Simulation summary

When the random-alloy phase of AlₓTi₁₋ₓN (x = 0.625) in P6₃mc, No. 186 is calculated with r²SCAN, the energy of mixing is 224.9 meV/atom, the ΔH_mix/[x(1 − x)] is 1.919 eV per shared site, the total spin moment per atom is 0.06 Bohr magnetons per atom, the ρ is 3.73 g/cm3 and the relative excess volume V^E/V_Vegard is 1.3 %.
When the random-alloy phase of Zr(S₁₋ₓOₓ)₂ (x = 0.372) in P3̄m1, No. 164 is calculated with r²SCAN+rVV10 (remark: The cell didn't keep the structure that is given, since its atoms lie 0.35 Å (rms) from their sites, so its values are those of a distorted form), the energy of mixing is 27.0 meV/atom, the ΔH_mix/[x(1 − x)] is 0.173 eV per shared site, the ρ is 3.78 g/cm3 and the relative excess volume V^E/V_Vegard is 9.3 %.
We ran r²SCAN on the random-alloy phase of Te(O₁₋ₓSₓ)₂ (x = 0.125) in P4₁2₁2, No. 92 and found that its energy of mixing is 52.7 meV/atom, its ΔH_mix/[x(1 − x)] is 0.723 eV per shared site, its ρ is 5.30 g/cm3 and its relative excess volume V^E/V_Vegard is 4.3 %.
We ran r²SCAN on a random alloy of La3Ir0.125Nb0.875O7 in Cmcm and found that its energy of mixing is -0.3 meV/atom, its ΔH_mix/[x(1 − x)] is -0.029 eV per shared site, its ρ is 6.38 g/cm3 and its relative excess volume V^E/V_Vegard is 0.6 %.
We ran r²SCAN on the random-alloy phase of ZnₓCd₁₋ₓS (x = 0.364) in F4̄3m, No. 216 and found that its energy of mixing is 14.5 meV/atom, its ΔH_mix/[x(1 − x)] is 0.126 eV per shared site, its ρ is 4.58 g/cm3 and its relative excess volume V^E/V_Vegard is -0.3 %.
We ran r²SCAN+rVV10 on the random-alloy phase of Bi₂S₂.₆₈₈Se₀.₃₁₂ in Pnma, No. 62 and found that its energy of mixing is 2.7 meV/atom, its ΔH_mix/[x(1 − x)] is 0.048 eV per shared site, its ρ is 6.91 g/cm3 and its relative excess volume V^E/V_Vegard is 0.0 %.
When the random-alloy phase of InₓSc₁₋ₓN (x = 0.633) in P6₃mc, No. 186 is calculated with r²SCAN, the energy of mixing is 67.4 meV/atom, the ΔH_mix/[x(1 − x)] is 0.581 eV per shared site, the ρ is 5.67 g/cm3 and the relative excess volume V^E/V_Vegard is 1.8 %.
We ran r²SCAN+rVV10 on a random alloy of Zr0.762W0.238S2 in P-3m1 and found that its energy of mixing is 37.0 meV/atom, its ΔH_mix/[x(1 − x)] is 0.612 eV per shared site, its total spin moment per atom is 0.03 Bohr magnetons per atom, its ρ is 4.52 g/cm3 and its relative excess volume V^E/V_Vegard is 0.2 %.
When the random-alloy phase of GaₓAl₁₋ₓSb (x = 0.378) in F4̄3m, No. 216 is calculated with r²SCAN+rVV10, the energy of mixing is 3.3 meV/atom, the ΔH_mix/[x(1 − x)] is 0.028 eV per shared site, the ρ is 4.73 g/cm3 and the relative excess volume V^E/V_Vegard is 0.0 %.
We ran r²SCAN+rVV10 on the random-alloy phase of WₓTa₁₋ₓS₂ (x = 0.5) in R3m, No. 160 and found that its energy of mixing is 4.1 meV/atom, its ΔH_mix/[x(1 − x)] is 0.049 eV per shared site, its total spin moment per atom is 0.01 Bohr magnetons per atom, its ρ is 7.30 g/cm3 and its relative excess volume V^E/V_Vegard is -1.0 %.
We ran r²SCAN on the random-alloy phase of Ni₃Si₀.₇₅Ga₀.₂₅ in Pm3̄m, No. 221 and found that its energy of mixing is -0.1 meV/atom, its ΔH_mix/[x(1 − x)] is -0.002 eV per shared site, its total spin moment per atom is 0.10 Bohr magnetons per atom, its ρ is 8.43 g/cm3 and its relative excess volume V^E/V_Vegard is 0.0 %.
When the random-alloy phase of LaTiₓY₁₋ₓO₃ (x = 0.625) in Pnma, No. 62 is calculated with r²SCAN+U, the energy of mixing is 27.7 meV/atom, the ΔH_mix/[x(1 − x)] is 0.591 eV per shared site and the ρ is 6.09 g/cm3.